Task: estimate the r2SCAN+D3(BJ) result for C6H4BrNO (space group P2_1) (at 8 GPa).
Answer: reciprocal of the direction-averaged inverse hole effective mass 2.155 m_e

Task: estimate the MN15-L result for Rb2MgCdAs2 (space group P-4m2).
Answer: reciprocal of the direction-averaged inverse hole effective mass 0.521 m_e

Q: What does DFT (PBEsol) give for BiSbSe3 (space group Cc) (remark: doubtful: the gap is so narrow that the bands may be inverted)?
A: The reciprocal of the direction-averaged inverse hole effective mass is 0.512 m_e.

Task: estimate the mBJ result for anticotunnite Li2O (+1.5% uniaxial strain along [001]) (remark: doubtful).
Answer: reciprocal of the direction-averaged inverse hole effective mass 1.918 m_e

Task: estimate the v2-sregTM result for Ba2Sr2Se3Te (space group Pmmm).
Answer: reciprocal of the direction-averaged inverse hole effective mass 0.479 m_e

Q: What does r2SCAN+rVV10 give for NaGeP (space group R3m)?
A: The reciprocal of the direction-averaged inverse hole effective mass is 0.441 m_e.

Q: What does r2SCAN meta-GGA give for Cs3TaSe4 (space group I-42m)?
A: The reciprocal of the direction-averaged inverse hole effective mass is 2.341 m_e.

Task: estimate the DFT (PBEsol) result for SrPbF6 (space group R-3) (remark: doubtful).
Answer: reciprocal of the direction-averaged inverse hole effective mass 5.845 m_e

Q: What does rev-vdW-DF2 give for H2Ca2O3 (space group P-3m1) (+0.8% uniaxial strain along [11-20]) (remark: doubtful)?
A: The reciprocal of the direction-averaged inverse hole effective mass is 1.412 m_e.

Q: What does rVV10 give for C6H16I2N2Pd (space group C2/c) (remark: doubtful)?
A: The reciprocal of the direction-averaged inverse hole effective mass is 2.273 m_e.

Q: What does TPSS give for Sc2InAlN4 (space group Cmmm)?
A: The reciprocal of the direction-averaged inverse hole effective mass is 0.298 m_e.

Task: estimate the r2SCAN meta-GGA result for Ba2YTaO6 (space group C2/m) (remark: doubtful).
Answer: reciprocal of the direction-averaged inverse hole effective mass 1.964 m_e

Task: estimate the PBEsol+D3 result for ZnAl2Se3S (space group Cm) (remark: doubtful).
Answer: reciprocal of the direction-averaged inverse hole effective mass 0.699 m_e

Task: estimate the DFT (PBEsol) result for CuPS3 (space group P4_2/mnm).
Answer: reciprocal of the direction-averaged inverse hole effective mass 1.198 m_e

Task: estimate the HSE06 hybrid DFT result for PbIn2SnO6 (space group R-3) (at 3 GPa) (remark: doubtful).
Answer: reciprocal of the direction-averaged inverse hole effective mass 1.425 m_e

Task: estimate the r2SCAN+rVV10 result for NaInO2 (space group I-42d).
Answer: reciprocal of the direction-averaged inverse hole effective mass 0.972 m_e